First-principles data

Within HSE06 + spin-orbit coupling, W₃Te₂Se₄ in P-6m2, hexagonal is found to have a Seebeck coefficient Sa of the undoped material at 600 K of -278 μV/K and a Seebeck coefficient Sa of the undoped material at 900 K of -259 μV/K.